{"compound": "beta-GaO2H", "space_group": "Pmn21, No. 31", "system": "T = 300 K", "method": "r2SCAN meta-GGA", "lattice thermal conductivity (a) [W/(m K)]": 17, "lattice thermal conductivity (b) [W/(m K)]": 9.8, "lattice thermal conductivity (c) [W/(m K)]": 10}
{"compound": "ZnSiP2", "space_group": "Pna21, No. 33", "method": "HSE06 hybrid DFT", "computed band gap [eV]": 2.2, "experimental value": "ZnSiP2 (I-42d): band gap 2.13 eV (77 K, pseudodirect, possibly indirect or defect-related; E perpendicular to c, absorption)"}
{"compound": "B3 ZnO", "method": "r2SCAN meta-GGA", "remark": "doubtful", "mean lattice thermal conductivity at 300 K [W/(m K)]": 53.58, "mean lattice thermal conductivity at 300 K with a single isotope of each element [W/(m K)]": 60.27, "experimental value": "ZnO (P63mc): thermal conductivity 60 W/(m K) (ceramic, 298 K, 0.5% porosity)"}
{"compound": "HfAgYS4", "space_group": "Imma, No. 74", "method": "r2SCAN meta-GGA", "vibrational free energy (50 K) [meV/atom]": 34, "vibrational free energy (100 K) [meV/atom]": 30, "vibrational free energy (200 K) [meV/atom]": 11, "vibrational free energy (298 K) [meV/atom]": -18, "vibrational free energy (600 K) [meV/atom]": -150, "vibrational free energy (1000 K) [meV/atom]": -384}